With DFT (r2SCAN), we obtain for rhombohedral Ba₂Mg₁₂Zn₅ (R3̄m, #166) a states at the Fermi level per eV per atom of its element (Ba 5d) of 1.35 and a states at the Fermi level per eV per atom of its element (Zn 3d) of 0.005.
Calculations on ThPa2O6 (P-3m1) with DFT (r2SCAN) yield a wavelength (dip in reflectance) of 560 nm and a reflectance (dip in reflectance) of 5 %.
With r2SCAN+D3(BJ), we obtain for rhombohedral In₃GaSe₂S₂ (R3m, #160) ((0001) plane strained biaxially by +2%, remaining dimensions unchanged) a lowest optical phonon at the zone centre (negative if imaginary) of 17.70 cm⁻¹.
With DFT (PBEsol), we obtain for Ga2Te5 (I4/m) (+2.4% shear strain between [001] and [110]) a lowest optical phonon at the zone centre (negative if imaginary) of 60.11 cm⁻¹.
Calculations on Nb on W's site in I-Cu2WS4 (I-42m) with hybrid DFT (HSE06) yield a transition level above valence band (0/-1) of 0.51 eV and a transition level below conduction band (0/-1) of 1.82 eV.
With r2SCAN+rVV10, we obtain for orthorhombic Ba₅Ga₂N₄ (Cmce, #64) a shear modulus of 19.1 GPa, a Young's modulus of 50.0 GPa, a Poisson ratio of 0.31, a density of 5.43 g/cm³, a hydrostatic bulk modulus of 42.3 GPa and a universal anisotropy index of 0.41.
Calculations on hexagonal CrGa₂ (P6/mmm, #191) with SCAN yield a density of states within about 0.2 eV of the Fermi level of 0.453 states/eV per atom, a mean Fermi velocity of 5.843 10⁵ m/s, a spin polarisation near the Fermi level of 13.76 % and a largest spin moment on one atom of 3.434 μB.
Calculations on tetragonal Y₂TiMoO₈ (I4̄, #82) with DFT (r2SCAN) yield a nearest neighbours (Mo–O) of 1.78 Å, a nearest neighbours (Ti–O) of 1.85 Å and a nearest neighbours (Y–O) of 2.33 Å.
With DSH, we obtain for rhombohedral KBiSn₂O₆ (R3, #146) (using the KBiTi₂O₆ cell parameters) a calculated band gap of 4.84 eV.
With r2SCAN+U, we obtain for RbBaCrO4 (Pnma) a volume of 17.3 Å³ per atom.
With DFT (r2SCAN), we obtain for orthorhombic Ca₃Ni₆Sn₅ (Immm, #71) a shear modulus of 39.2 GPa, a Young's modulus of 101 GPa, a Poisson ratio of 0.29, a density of 6.77 g/cm³, a hydrostatic bulk modulus of 77.8 GPa and a universal anisotropy index of 0.62.
With DFT (r2SCAN), we obtain for Pd2ZrTe4 (Cmcm) a quadrupole coupling size (Zr) of 25.8 MHz and a highest NQR line (Zr) of 7.46 MHz.
With r2SCAN+rVV10, we obtain for orthorhombic La₅PtSb₂ (Pbam, #55) a volume of 31.6 Å³ per atom.
Calculations on monoclinic CH₅NaO₆P₂ (P2₁/c, #14) with r2SCAN+rVV10 yield a formation energy of -1.52 eV per atom.
With PBEsol with spin–orbit coupling, we obtain for tetragonal Sc₅Bi₄Se (I4/mmm, #139) a resistivity rise at 300 K of 0.35 % per K, a resistivity at 77 K of 14 μΩ cm, a resistivity of 8nm wire along best of three axes at 300 K of 96 μΩ cm, a current weighted mean free path at 300 K of 6.0 nm, a Drude lifetime at 300 K of 11 fs and an electronic thermal conductivity by Wiedemann Franz at 300 K of 11 W/(m K).
Calculations on conduction electrons in triclinic CuC₃N₃H₄Br (P1̄, #2) with HSE06 with spin–orbit coupling yield a Seebeck coefficient at 900 K (doping 1e+18 per cm³) of -787 μV/K, a Seebeck coefficient at 900 K (doping 1e+19 per cm³) of -589 μV/K, a Seebeck coefficient at 900 K (doping 1e+20 per cm³) of -390 μV/K and a Seebeck coefficient at 900 K (doping 1e+21 per cm³) of -191 μV/K.
Calculations on cubic NaYB₁₂ (Fm3̄m, #225) with DFT (r2SCAN) yield an interband ε2 (0.5 eV) of 0.00, an interband ε2 (0.75 eV) of 0.01, an interband ε2 (1 eV) of 0.02, an interband ε2 (1.25 eV) of 0.03, an interband ε2 (1.5 eV) of 0.06 and an interband ε2 (2 eV) of 0.42.
With HSE03, we obtain for NiCu (P-6m2) (on the lattice of PdCu) a net magnetic moment of 0.33 μB per atom.
With r2SCAN+rVV10, we obtain for Ag2Bi2US6 (C2/m) a calculated band gap of 0.85 eV.
Calculations on C11H14BCoF4 (Cc) with r2SCAN+rVV10 yield an electrons per atom (filled shells, Co 3d) of 7.5, a band centre from the valence band top (filled shells, Co 3d) of -1.05 eV, an electrons per atom (filled shells, B 2p) of 0.8, a band centre from the valence band top (filled shells, B 2p) of -6.48 eV, an electrons per atom (filled shells, C 2p) of 2.9 and a band centre from the valence band top (filled shells, C 2p) of -4.62 eV.
Calculations on the (101̄1) facet of rhombohedral Ba₂N (dibarium nitride) (R3̄m, #166) (13.4-Å-thick slab) with DFT (r2SCAN) yield a density of states within about 0.2 eV of the Fermi level of 0.457 states/eV per atom.
With r2SCAN with HSE06 band edges, we obtain for As_Se in orthorhombic BaB₂Se₆ (Cmce, #64) (16g site at (0.21, 0.19, 0.59)) a zero phonon line (electron capture at charge 0) of 1.56 eV, a relaxation energy (electron capture at charge 0) of 0.57 eV, a mean phonon energy (electron capture at charge 0) of 26 meV, a classical barrier to nonradiative capture (electron capture at charge 0) of 0.42 eV, an emission peak if radiative (electron capture at charge 0) of 0.98 eV and an emission width at 300 K (electron capture at charge 0) of 0.42 eV.
With DFT (r2SCAN), we obtain for monoclinic RbAgCuF₆ (C2, #5) an electron mass (along a) of 3.1 m_e.
With hybrid DFT (HSE06), we obtain for hexagonal zinc selenide (uniaxial strain ∥ [112̄0]: +1%, transverse dimensions constant) a calculated band gap of 2.41 eV. In the lab, unstrained ZnSe (wurtzite, P63mc) shows a band gap of 2.83 eV (300 K).
Calculations on cotunnite (lead chloride) (Pnma, #62) with mTASK yield a hole mass (harmonic mean over directions) of 2.175 m_e.
With r2SCAN+rVV10, we obtain for CsPt2Se3 (R-3m) a rms displacement along one axis at 298 K (Cs) of 0.160 Å, a rms displacement along one axis at 298 K (Pt) of 0.108 Å and a rms displacement along one axis at 298 K (Se) of 0.116 Å.
Calculations on As_Sn (site 1 of 4) in monoclinic ordered Sn₀.₄Si₀.₆ (Cm, #8) (1-in-12 replacement) with HSE03 yield a density of states within about 0.4 eV of the Fermi level of 0.175 states/eV per atom.
Calculations on rhombohedral TaBe₃ (R3̄m, #166) with DFT (r2SCAN) yield a percent change of axes for 1 percent of volume (a) of 0.34 and a percent change of axes for 1 percent of volume (c) of 0.33.
With r2SCAN shifted to the HSE06 gap, we obtain for rhombohedral TlSeO₄ (R3̄, #148) a refractive index at long wavelengths of 1.89, an electronic permittivity of 3.55, a refractive index at 589 nm of 1.93, a birefringence at long wavelengths of 0.019, a birefringence at 589 nm of 0.025 and a Abbe number of 26.
Calculations on tetragonal BSi₂P (I4̄2d, #122) (pressure: 6 GPa) with DFT (r2SCAN) yield a volume of 14.6 Å³ per atom.
Calculations on cubic ordered Sr₀.₇₅Ba₀.₂₅S (Pm3̄m, #221) with SevenNet-l3i5+D3(BJ) (machine-learned potential) yield a volume of 28.5 Å³ per atom.
With DFT (r2SCAN), we obtain for orthorhombic Sr₄AgAu₃ (Pmm2, #25) a states at Fermi level with spin-orbit coupling of 0.63 per eV per atom.